Computed values

olivine-type Mg$_{2}$S$_{4}$Si, point defect $\mathrm{V_{Mg}}$, direct coordinates 0.23 0.25 0.49, Wyckoff symbol 4c by r2SCAN with HSE06 band edges (remark: further charges may be stable) → E(+2/0) - E$_{VBM}$ 0.62 eV, E$_{CBM}$ - E(+2/0) 3.41 eV, E(−1/−2) - E$_{VBM}$ 1.39 eV, E$_{CBM}$ - E(−1/−2) 2.64 eV
AsHf$_{2}$Te$_{2}$ (#166), (0001)-oriented surface by DFT (PBEsol) → work function Φ 4.80 eV
CrGe$_{2}$Zr (#55), NSP calculation by r2SCAN meta-GGA → ρ$_{calc}$ 7.58 g/cm3, cohesive energy 4.65 eV atom⁻¹, Fermi-level density of states 0.509 per eV per atom
Cu$_{3}$Au (111)/ML GeSe junction by r2SCAN+rVV10 → unrelaxed W$_{sep}$ 1.073 J m⁻², interlayer distance 2.558 Å, WF of the contact 5.066 eV, ΔE$_{vac}$ on adding the sheet -0.539 eV
Lu$_{2}$O$_{7}$Si$_{2}$ (#14), T/K = 300 by r2SCAN meta-GGA → a-axis lattice thermal conductivity of a single 100 nm grain 4.1 W/m-K, intragrain lattice thermal conductivity along b for a grain size of 100 nm 3.6 W/m-K, κ$_{L}$ along c in a single 100 nm grain 4.1 W/m-K
CaO$_{5}$V$_{2}$ (#59) by HSE06 hybrid DFT → theoretical minimum direct band gap 3.38 eV, ρ$_{calc}$ 3.65 g/cm3, energy above the convex hull of competing phases -24 meV atom⁻¹
C₁₀H₁₅CaNO₉P₂ (001) (P1̄, no. 2), outermost layer H, subsurface O by r2SCAN+rVV10 → E$_{surf}$ 0.40 J m⁻²
Sb8Se9S3 (P-1), (012) surface, ending in SeS over 4 Sb by r2SCAN+rVV10 → theoretical forbidden gap width at the crystal surface 1.15 eV
BaCuFS (#129), point defect $\mathrm{Pm_{Cu}}$ by r2SCAN with HSE06 band edges (remark: further charges may be stable) → PL FWHM (300 K, hole capture, initial charge +1) 0.35 eV
Ag3InGa9 (C2/m) by r2SCAN meta-GGA → plasma frequency ω$_{p}$ 6.10 eV, root mean square (RMS) electron velocity on the Fermi surface 8.86 ×10⁵ m/s, ρ$_{0}$ × λ 12.6 ×10⁻¹⁶ Ω m², minimum unscreened plasma frequency 5.57 eV, maximum plasma energy ħω_p 6.63 eV, resistivity scaling figure of merit ρλ for the best axis 11.0 ×10⁻¹⁶ Ω m²
amorphous lanthanum hafnium zirconium tellurium oxide (Hf/(La+Hf+Zr+Te) = 0.31, Zr/(La+Hf+Zr+Te) = 0.05, Te/(La+Hf+Zr+Te) = 0.05) by r2SCAN+rVV10 (remark: a learned potential made the glass; this method failed its lab check; its conductivities tend to be low) → diffuson thermal conductivity (Allen-Feldman) at 300 K 0.725 W/m-K, heat diffusivity at 300 K 0.328 mm²/s
CoTa$_{2}$Ti$_{2}$ (#139) by r2SCAN meta-GGA → E$_{form}$ -0.09 eV atom⁻¹
CdYZn (#189) by r2SCAN meta-GGA → ⟨q$_{Bader}$⟩(Y) 1.61 e, ⟨q$_{Bader}$⟩(Cd) -0.64 e, ⟨q$_{Bader}$⟩(Zn) -0.97 e
AgCSO3F3 (R-3) by r2SCAN+rVV10 → S quadrupolar coupling magnitude 0.975 MHz, frequency of the uppermost S NQR line 0.487 MHz, main component V$_{zz}$ of the EFG tensor at O 12.6 ×10²¹ V/m², O-site field-gradient asymmetry parameter 0.23, O quadrupolar coupling magnitude 7.77 MHz, frequency of the uppermost O NQR line 2.31 MHz
NiF2 (Pbcn) by r2SCAN+U shifted to the HSE06 gap → long-wavelength refractive index 1.56, ε$_{∞}$ 2.44, 589 nm refractive index 1.57, Δn (long-wavelength limit) 0.020, birefringence value (Δn) at λ = 589 nm 0.021, constringence 66; vs experiment: NiF2 (P42/mnm): refractive index = 1.56
KP$_{3}$Si$_{2}$ (#15), (001)-oriented surface, P-terminated, with K beneath by r2SCAN meta-GGA → surface relaxation Δz of the outer P atoms (relative to the slab center, outward positive) 0.05 Å
Zr2TaC3 (Pnma) by r2SCAN meta-GGA → volume-normalized absorption cross section of a small nanosphere in water (400–700 nm) 11 μm²/μm³, volume-normalized absorption cross section of a small nanosphere in water (700–1350 nm) 14 μm²/μm³
InNb$_{12}$Sb$_{3}$ (#47) by r2SCAN meta-GGA → interband imaginary permittivity ε″ at 0.5 eV 86, interband imaginary permittivity ε″ at 0.75 eV 57, interband imaginary permittivity ε″ at 1 eV 41, interband imaginary permittivity ε″ at 1.25 eV 40, interband imaginary permittivity ε″ at 1.5 eV 37, interband imaginary permittivity ε″ at 2 eV 26
Cu$_{2}$S$_{5}$Sr$_{2}$Zr (#12), T/K = 300 by r2SCAN meta-GGA → a-axis lattice thermal conductivity of a single 100 nm grain 1.1 W/m-K, intragrain lattice thermal conductivity along b for a grain size of 100 nm 2.6 W/m-K, κ$_{L}$ along c in a single 100 nm grain 0.91 W/m-K
Ag$_{2}$O$_{5}$Se (#58) by r2SCAN meta-GGA → total magnetic moment per atom 0.00 Bohr magnetons per atom
half-Heusler TiNiSn (F-43m) by r2SCAN meta-GGA → c$_{V}$(298 K) 0.306 J g⁻¹ K⁻¹
AgFe$_{2}$NaS$_{4}$ (#7) by r2SCAN meta-GGA → theoretical band gap E$_{g}$ 0.96 eV
PoSc (#225) by r2SCAN meta-GGA → signed spin polarisation of the current (majority +, minority −) 0.00 %, smallest principal value of the plasma frequency tensor 3.79 eV, intraband plasma frequency maximised over crystal directions 3.79 eV, ρ$_{0λ}$ 15.6 10⁻¹⁶ Ω m², product of bulk resistivity and mean free path along the most favourable axis 15.6 10⁻¹⁶ Ω m², resistivity × electron MFP, worst axis 15.6 10⁻¹⁶ Ω m²
F$_{6}$ReTl (#166) by r2SCAN meta-GGA → μ_Re 0.92 Bohr magnetons, μ_F 0.06 Bohr magnetons